First-principles data

compound; space group; method; bulk modulus [GPa]; experiment
CoGeAs; P2₁/c; r²SCAN; 130; -
Sr₂MgP₂; Cmc2₁; PBEsol; 47; -
Ni2Cu2Zn3; I4/mmm; r²SCAN; 156; -
Zr₂NbPd; P4/mmm; r²SCAN; 136; -
MgRh₃O₆; P2/m; r²SCAN; 211; -
Ag₆TaNbS₈; P4̄m2; PBEsol; 29; -
Cu₅Al₁₁; P4mm; HSE06; 97; -
La₂MnRh₃As₄; P4̄m2; r²SCAN; 121; -
HfSc₂Pt₂Ag₃; Amm2; r²SCAN; 116; -
Sc12Co6Al; Im-3; r²SCAN; 75; -
NaAl11O17; P63/mmc; MS2; 165; bulk modulus = 150 GPa (β-Al2O3)
TiAu₂In; P4/mmm; PBEsol; 122; -